With r2SCAN+U shifted to the HSE06 gap, we obtain for GdFeO3 in Pnma a refractive index for 589 nm light polarised parallel to the a-axis of 2.33, a b-axis refractive index at 589 nm of 2.28 and a refractive index along the c axis at 589 nm of 2.31.